DFT results

intermetallic Nd3Ga (space group Pm-3m, #221) / r2SCAN meta-GGA / Nd 5d contribution to N(EF) in states per eV per Nd atom: 1.37 / Ga 4s contribution to N(EF) in states per eV per Ga atom: 0.008 / Ga 4p contribution to N(EF) in states per eV per Ga atom: 0.75
hafnium (Hf) (space group P6_3/mmc, #194) / r2SCAN meta-GGA / bulk elastic modulus: 106 GPa [observed: Hf (hcp, P63/mmc): bulk modulus 109 GPa (polycrystal, 298 K)]
intermetallic Rh2PtZn (space group I-4m2, #119) / r2SCAN meta-GGA / imaginary part of the dielectric constant due to interband transitions at 0.5 eV: 113 / imaginary part of the dielectric constant due to interband transitions at 0.75 eV: 79 / imaginary part of the dielectric constant due to interband transitions at 1 eV: 60 / imaginary part of the dielectric constant due to interband transitions at 1.25 eV: 55 / imaginary part of the dielectric constant due to interband transitions at 1.5 eV: 42 / imaginary part of the dielectric constant due to interband transitions at 2 eV: 36
barium disulfide (BaS2) (space group C2/c, #15), N-for-S substitution (N_S), Δμ at the growth limit of lowest defect ΔHf / r2SCAN+rVV10 with HSE06 band edges / defect formation energy ΔHD,q (q = +1, EF = EV): 2.78 eV / defect formation energy ΔHD,q (q = 0, EF = EV): 3.75 eV / defect formation energy ΔHD,q (q = -1, EF = EV): 5.63 eV
MnSbSe3 (space group Pnma) / r2SCAN+rVV10 / volume per atom: 23.8 Å³ per atom
In3AsTe3 (space group Cm, #8) / r2SCAN+rVV10 / density: 5.68 g/cm3 / energy relative to competing phases: 9 meV/atom / cohesive energy of the solid: 3.04 eV atom⁻¹
silver thioarsenate (Ag3AsS4) (space group P-43n, #218), CB electrons / HSE06+SOC / Seebeck coefficient at 600 K and a carrier concentration of 1e+18 cm⁻³: -398 μV/K / Seebeck coefficient at 600 K and a carrier concentration of 1e+19 cm⁻³: -208 μV/K / Seebeck coefficient at 600 K and a carrier concentration of 1e+20 cm⁻³: -76 μV/K
TaSn2S2Se4 (space group P3m1), neutral Ta vacancy, 36-atom cell / DFT-LDA / electronic DOS in a window of about ±0.4 eV centered on the Fermi energy: 0.266 states/eV per atom
intermetallic Ta7Mo (space group Cmmm, #65), -2.4% (010) biaxial strain, out-of-plane dimension fixed / r2SCAN meta-GGA / minimum optical phonon frequency ω_min at the Γ point (imaginary modes negative): 102.2 cm-1
lanthanum nickel silicide La12Ni6Si (space group Im-3, #204) / r2SCAN meta-GGA / La 5d contribution to N(EF) in states per eV per La atom: 1.08 / La 4f contribution to N(EF) in states per eV per La atom: 0.12 / Ni 3d contribution to N(EF) in states per eV per Ni atom: 0.27 / Si 3p contribution to N(EF) in states per eV per Si atom: 0.40
C22H28I2N4O2PtS2 (space group P-1, #2) / r2SCAN+rVV10 / S quadrupolar coupling magnitude: 30.9 MHz / highest pure quadrupole resonance frequency of sulfur: 15.8 MHz / principal component of the electric field gradient at the iodine site: 67.8 ×10²¹ V/m² / iodine electric field gradient (EFG) asymmetry parameter: 0.20 / I quadrupolar coupling magnitude: 1127 MHz / highest pure quadrupole resonance frequency of iodine: 336 MHz
MgZnSSe (space group Pm, #6), +1.6% (001) biaxial strain, out-of-plane dimension fixed / DFT (PBEsol) / strain energy: 4.649 meV/atom / mean in-plane normal stress in the tension-positive convention: 2.132 GPa
intermetallic Ni4RuAl5 (space group P4/mmm, #123) / r2SCAN meta-GGA / average Bader volume of Ni: 17.6 Å3 / average Bader volume of Ru: 22.0 Å3 / average Bader volume of Al: 5.7 Å3
Cu3PTe4 (space group Pmn2_1, #31) / r2SCAN+rVV10 / DOS at the Fermi level: 0.12 per eV per atom
magnesium heptaboride (MgB7) (space group Imma, #74), B 1s core level, reference: ZrB2, in space group 191 / r2SCAN meta-GGA / core-level-to-VBM binding energy difference: 187.03 eV / shift in binding energy: -0.87 eV / initial-state term of the binding energy shift ΔEB: -1.40 eV / final-state part of the XPS binding energy shift: 0.53 eV
ordered Ga0.75Al0.25P (space group I-42m, #121), P interstitial (P_i), Δμ at the growth limit of lowest defect ΔHf / r2SCAN with HSE06 band edges / ΔHf (EF = E_VBM + Eg/2): 3.57 eV
Ni8Si2P (space group C2/m) / r2SCAN meta-GGA / 400–700 nm absorption cross section per volume of a sphere in water in the small-particle limit: 17 μm²/μm³ / 700–1350 nm absorption cross section per volume of a sphere in water in the small-particle limit: 5.2 μm²/μm³
InAsSe3 (space group C2/m) / r2SCAN+SOC / SOC-induced valence-band spin splitting: 0.00 meV / linear-in-k valence-band spin-splitting parameter: 0.00 eV Å / spin splitting of the conduction band: 0.00 meV / coefficient α of the linear-in-k spin splitting in the conduction band: 0.00 eV Å
intermetallic CaAg4Al8 (space group I4/mmm, #139) / r2SCAN meta-GGA / rms electron velocity at the Fermi level: 7.70 10⁵ m/s / plasma frequency along the a axis: 4.56 eV / unscreened plasma frequency along b: 4.56 eV / plasma energy along the c direction: 4.67 eV
LaRh2Sn (space group R-3m) / r2SCAN meta-GGA / principal component of the electric field gradient at the tin site: 17.3 ×10²¹ V/m² / tin electric field gradient (EFG) asymmetry parameter: 0.00
intermetallic SrScCu10 (space group Pmmm, #47) / r2SCAN meta-GGA / average Bader volume of Sr: 17.3 Å3 / average Bader volume of Sc: 11.8 Å3 / average Bader volume of Cu: 14.7 Å3
Rh/AlN (0001) metal-semiconductor junction / r2SCAN with HSE06 band edges (remark: this method failed its lab check) / Schottky barrier height for electrons: 3.13 eV / Schottky barrier height for holes: 2.48 eV
Y6C3SeS2 (space group C2/m, #12) / r2SCAN+SOC / SOC-induced valence-band spin splitting: 0.00 meV / linear-in-k valence-band spin-splitting parameter: 0.00 eV Å / spin splitting of the conduction band: 0.00 meV / coefficient α of the linear-in-k spin splitting in the conduction band: 0.00 eV Å
Sm2Zn(SO4)2(TeO3)2 (space group P-1, #2) / r2SCAN meta-GGA / bulk elastic modulus: 47 GPa